Simulation summary

With r²SCAN, we obtain for CsKH2Cl4 (I422, No. 97) a unit cell volume of 438.0 Å³, a number of atoms in the cell of 16 and a volume per atom of 27.38 Å³. Calculations on CsRb3Au4 (R-3m, No. 166) with r²SCAN yield a unit cell volume (hexagonal axes) of 854.5 Å³ and a number of formula units Z of 3. With PBEsol, we obtain for CaRhCoP2 (I-4m2) a cell volume (Z = 2) of 144.8 Å³. Calculations on cubic perovskite BaNbO3 (Pm-3m) with PBE yield a unit-cell volume (5 atoms) of 71.25 Å³ and a volume per atom of 14.25 Å³. Calculations on RuRh3Pt4 (P4/mmm) with PET-OMAD-S (machine-learned potential) yield a conventional cell volume of 115.9 Å³ and a number of formula units Z of 1. Calculations on TiSe (P63/mmc, No. 194) with PBEsol yield a volume of the unit cell (Z = 2) of 66.02 Å³. Calculations on K2VCl3F (Immm, No. 71) with PBEsol (remark: not the ground state) yield a unit-cell volume of 316.7 Å³ and a number of formula units Z of 2. Calculations on Dy4GaSbS9 (Aea2, No. 41) with BEEF-vdW yield a unit cell volume (120 atoms) of 2696 Å³. Calculations on Mn4Ru2PbTe2 (I4/mmm, No. 139) with r²SCAN yield a cell volume V of 360.5 Å³ and a number of atoms in the cell of 18. With MACE-MPA-0 (machine-learned potential), we obtain for CuInSi2O6 (R3, No. 146) a unit-cell volume (hexagonal axes, Z = 3) of 307.1 Å³ and a volume per atom of 10.24 Å³. Calculations on Ta2TiVSi4 (Pmm2, No. 25) with PBEsol yield a volume of the conventional unit cell (Z = 1) of 117.5 Å³ and a volume per atom of 14.69 Å³. Calculations on Na3PdGa3O8 (R-3m, No. 166) with r²SCAN yield a conventional cell volume (hexagonal axes) of 495.0 Å³ and a number of formula units Z of 3. Calculations on AgCu3Co2Sn2 (Amm2) with PBE yield a volume of the unit cell of 235.0 Å³, a number of formula units Z of 2 and a volume per atom of 14.69 Å³. With r2SCAN+rVV10, we obtain for CrNi3Zn2 (P4/mmm, No. 123) a cell volume of 67.04 Å³ and a number of atoms in the cell of 6. Calculations on As2Se3 (C2/m, No. 12) with LDA yield a conventional cell volume (20 atoms) of 444.0 Å³. Calculations on MgV2Se4 (P2/c, No. 13) with r2SCAN+rVV10 yield a unit cell volume of 574.0 Å³ and a number of formula units Z of 4.